First-principles data

Q: What does r²SCAN give for ordered CoGa$_{0.2}$Al$_{0.8}$ (space group P4/mmm)?
A: The states at the Fermi level per eV per atom of its element (Co 3d) is 0.27, the states at the Fermi level per eV per atom of its element (Ga 4s) is 0.005, the states at the Fermi level per eV per atom of its element (Ga 4p) is 0.082 and the states at the Fermi level per eV per atom of its element (Al 3p) is 0.082.

Task: estimate the r²SCAN result for BaMgSn$_3$ (space group I$\bar{4}$m2).
Answer: states at the Fermi level per eV per atom of its element (Ba 5d) 0.32, states at the Fermi level per eV per atom of its element (Sn 5s) 0.062 and states at the Fermi level per eV per atom of its element (Sn 5p) 0.20

Q: What does r²SCAN give for AlPdSc$_2$ (space group P4/mmm)?
A: The states at the Fermi level per eV per atom of its element (Sc 3d) is 0.47, the states at the Fermi level per eV per atom of its element (Pd 4d) is 0.17 and the states at the Fermi level per eV per atom of its element (Al 3p) is 0.22.

Task: estimate the r²SCAN result for As$_2$CaRhRu (space group I$\bar{4}$m2).
Answer: states at the Fermi level per eV per atom of its element (Ca 3d) 0.32, states at the Fermi level per eV per atom of its element (Ru 4d) 0.49, states at the Fermi level per eV per atom of its element (Rh 4d) 0.28, states at the Fermi level per eV per atom of its element (As 4s) 0.037 and states at the Fermi level per eV per atom of its element (As 4p) 0.25

Task: estimate the r²SCAN result for As$_2$CoMn (space group Pnnm).
Answer: states at the Fermi level per eV per atom of its element (Mn 3d) 0.26, states at the Fermi level per eV per atom of its element (Co 3d) 0.39, states at the Fermi level per eV per atom of its element (As 4s) 0.044 and states at the Fermi level per eV per atom of its element (As 4p) 0.29

Task: estimate the r²SCAN result for Au$_3$Ga$_2$Rb (space group Pnma).
Answer: states at the Fermi level per eV per atom of its element (Au 5d) 0.070, states at the Fermi level per eV per atom of its element (Ga 4s) 0.058 and states at the Fermi level per eV per atom of its element (Ga 4p) 0.50

Q: What does r²SCAN give for SrCaNi4Ge2 (space group P-6m2)?
A: The states at the Fermi level per eV per atom of its element (Sr 4d) is 0.33, the states at the Fermi level per eV per atom of its element (Ca 3d) is 0.23, the states at the Fermi level per eV per atom of its element (Ni 3d) is 0.59, the states at the Fermi level per eV per atom of its element (Ge 4s) is 0.023 and the states at the Fermi level per eV per atom of its element (Ge 4p) is 0.40.

Q: What does r²SCAN give for Au$_3$Pd$_6$Pt (space group Pbam)?
A: The states at the Fermi level per eV per atom of its element (Pd 4d) is 1.16, the states at the Fermi level per eV per atom of its element (Pt 5d) is 1.43 and the states at the Fermi level per eV per atom of its element (Au 5d) is 0.26.

Q: What does r²SCAN give for GaMgScY (space group F$\bar{4}$3m)?
A: The states at the Fermi level per eV per atom of its element (Y 4d) is 0.92, the states at the Fermi level per eV per atom of its element (Sc 3d) is 1.17, the states at the Fermi level per eV per atom of its element (Ga 4s) is 0.010 and the states at the Fermi level per eV per atom of its element (Ga 4p) is 0.055.

Task: estimate the r²SCAN result for Ni$_3$Y$_2$Zn (space group Fmmm).
Answer: states at the Fermi level per eV per atom of its element (Y 4d) 0.82, states at the Fermi level per eV per atom of its element (Ni 3d) 0.54 and states at the Fermi level per eV per atom of its element (Zn 3d) 0.015

Task: estimate the r²SCAN result for NbRu$_6$V$_3$ (space group P2$_1$/m).
Answer: states at the Fermi level per eV per atom of its element (Nb 4d) 0.29, states at the Fermi level per eV per atom of its element (V 3d) 0.68 and states at the Fermi level per eV per atom of its element (Ru 4d) 0.45

Q: What does r²SCAN give for Ni$_2$Pt$_2$RhW (space group Pmc2$_1$)?
A: The states at the Fermi level per eV per atom of its element (W 5d) is 0.69, the states at the Fermi level per eV per atom of its element (Ni 3d) is 0.95, the states at the Fermi level per eV per atom of its element (Rh 4d) is 0.66 and the states at the Fermi level per eV per atom of its element (Pt 5d) is 0.62.

Q: What does r²SCAN give for AgAlZn$_6$ (space group P4/mmm)?
A: The states at the Fermi level per eV per atom of its element (Ag 4d) is 0.046, the states at the Fermi level per eV per atom of its element (Zn 3d) is 0.010 and the states at the Fermi level per eV per atom of its element (Al 3p) is 0.39.

Task: estimate the r²SCAN result for Ge$_3$Rh$_4$Y$_4$ (space group C2/c).
Answer: states at the Fermi level per eV per atom of its element (Y 4d) 0.43, states at the Fermi level per eV per atom of its element (Rh 4d) 0.35, states at the Fermi level per eV per atom of its element (Ge 4s) 0.015 and states at the Fermi level per eV per atom of its element (Ge 4p) 0.33

Task: estimate the r²SCAN result for AlAu$_2$Pd (space group Cmcm).
Answer: states at the Fermi level per eV per atom of its element (Au 5d) 0.082, states at the Fermi level per eV per atom of its element (Pd 4d) 0.26 and states at the Fermi level per eV per atom of its element (Al 3p) 0.35

Q: What does r²SCAN give for VPd2Pt9 (space group P4/mmm)?
A: The states at the Fermi level per eV per atom of its element (V 3d) is 1.55, the states at the Fermi level per eV per atom of its element (Pd 4d) is 1.08 and the states at the Fermi level per eV per atom of its element (Pt 5d) is 1.21.

Q: What does r²SCAN give for CuHf$_2$P (space group P2$_1$/m)?
A: The states at the Fermi level per eV per atom of its element (Hf 5d) is 0.80, the states at the Fermi level per eV per atom of its element (Cu 3d) is 0.15 and the states at the Fermi level per eV per atom of its element (P 3p) is 0.073.

Q: What does r²SCAN give for MnRu4Al3 (space group P4/mmm)?
A: The states at the Fermi level per eV per atom of its element (Mn 3d) is 0.23, the states at the Fermi level per eV per atom of its element (Ru 4d) is 0.86 and the states at the Fermi level per eV per atom of its element (Al 3p) is 0.12.

Task: estimate the r²SCAN result for Cu$_2$SY$_8$ (space group C2/m).
Answer: states at the Fermi level per eV per atom of its element (Y 4d) 0.81, states at the Fermi level per eV per atom of its element (Cu 3d) 0.078 and states at the Fermi level per eV per atom of its element (S 3p) 0.033

Task: estimate the r²SCAN result for Ba$_3$Ga$_2$Ge$_4$In$_2$ (space group P$\bar{3}$m1).
Answer: states at the Fermi level per eV per atom of its element (Ba 5d) 0.51, states at the Fermi level per eV per atom of its element (In 5s) 0.028, states at the Fermi level per eV per atom of its element (In 5p) 0.041, states at the Fermi level per eV per atom of its element (Ga 4s) 0.066, states at the Fermi level per eV per atom of its element (Ga 4p) 0.43 and states at the Fermi level per eV per atom of its element (Ge 4s) 0.025

Task: estimate the r²SCAN result for Cu$_2$RhZn$_5$ (space group I4/mmm).
Answer: states at the Fermi level per eV per atom of its element (Rh 4d) 0.46, states at the Fermi level per eV per atom of its element (Cu 3d) 0.060 and states at the Fermi level per eV per atom of its element (Zn 3d) 0.007

Q: What does r²SCAN give for Au5Zn4 (space group P63/mcm)?
A: The states at the Fermi level per eV per atom of its element (Au 5d) is 0.063 and the states at the Fermi level per eV per atom of its element (Zn 3d) is 0.005.

Task: estimate the r²SCAN result for InPd$_2$Sr$_8$ (space group C2/m).
Answer: states at the Fermi level per eV per atom of its element (Sr 4d) 0.70, states at the Fermi level per eV per atom of its element (Pd 4d) 0.082, states at the Fermi level per eV per atom of its element (In 5s) 0.030 and states at the Fermi level per eV per atom of its element (In 5p) 1.30

Q: What does r²SCAN give for CoFeTiZn (space group Pmmm)?
A: The states at the Fermi level per eV per atom of its element (Ti 3d) is 0.24, the states at the Fermi level per eV per atom of its element (Fe 3d) is 0.44, the states at the Fermi level per eV per atom of its element (Co 3d) is 0.24 and the states at the Fermi level per eV per atom of its element (Zn 3d) is 0.009.

Task: estimate the r²SCAN result for Ba$_3$Sn$_3$Zn$_2$ (space group Cmcm).
Answer: states at the Fermi level per eV per atom of its element (Ba 5d) 0.80, states at the Fermi level per eV per atom of its element (Zn 3d) 0.006, states at the Fermi level per eV per atom of its element (Sn 5s) 0.017 and states at the Fermi level per eV per atom of its element (Sn 5p) 0.30

Q: What does r²SCAN give for Ca$_2$GaN (space group Cmcm)?
A: The states at the Fermi level per eV per atom of its element (Ca 3d) is 0.15, the states at the Fermi level per eV per atom of its element (Ga 4s) is 0.030, the states at the Fermi level per eV per atom of its element (Ga 4p) is 0.66 and the states at the Fermi level per eV per atom of its element (N 2p) is 0.16.

Task: estimate the r²SCAN result for Ag$_2$BaBiF$_8$ (space group Pmn2$_1$).
Answer: states at the Fermi level per eV per atom of its element (Ag 4d) 2.35, states at the Fermi level per eV per atom of its element (Ba 5d) 0.024, states at the Fermi level per eV per atom of its element (Bi 6s) 0.040, states at the Fermi level per eV per atom of its element (Bi 6p) 0.057 and states at the Fermi level per eV per atom of its element (F 2p) 0.27

Task: estimate the r²SCAN result for Cu$_2$Ge$_2$Y (space group P4/nmm).
Answer: states at the Fermi level per eV per atom of its element (Y 4d) 0.52, states at the Fermi level per eV per atom of its element (Cu 3d) 0.14, states at the Fermi level per eV per atom of its element (Ge 4s) 0.050 and states at the Fermi level per eV per atom of its element (Ge 4p) 0.37

Q: What does r²SCAN give for NbTi$_2$Zn$_2$ (space group P$\bar{1}$)?
A: The states at the Fermi level per eV per atom of its element (Ti 3d) is 1.22, the states at the Fermi level per eV per atom of its element (Nb 4d) is 0.73 and the states at the Fermi level per eV per atom of its element (Zn 3d) is 0.021.

Q: What does r²SCAN give for Nb$_5$PdRh$_6$ (space group Immm)?
A: The states at the Fermi level per eV per atom of its element (Nb 4d) is 1.03, the states at the Fermi level per eV per atom of its element (Rh 4d) is 0.61 and the states at the Fermi level per eV per atom of its element (Pd 4d) is 0.65.

Task: estimate the r²SCAN result for BaPd$_2$SbSn (space group P4/nmm).
Answer: states at the Fermi level per eV per atom of its element (Ba 5d) 0.46, states at the Fermi level per eV per atom of its element (Pd 4d) 0.28, states at the Fermi level per eV per atom of its element (Sn 5s) 0.058, states at the Fermi level per eV per atom of its element (Sn 5p) 0.82, states at the Fermi level per eV per atom of its element (Sb 5s) 0.068 and states at the Fermi level per eV per atom of its element (Sb 5p) 0.43

Task: estimate the r²SCAN result for BiP$_2$Sn (space group R$\bar{3}$m).
Answer: states at the Fermi level per eV per atom of its element (Sn 5s) 0.23, states at the Fermi level per eV per atom of its element (Sn 5p) 0.14, states at the Fermi level per eV per atom of its element (Bi 6s) 0.047, states at the Fermi level per eV per atom of its element (Bi 6p) 0.31 and states at the Fermi level per eV per atom of its element (P 3p) 0.39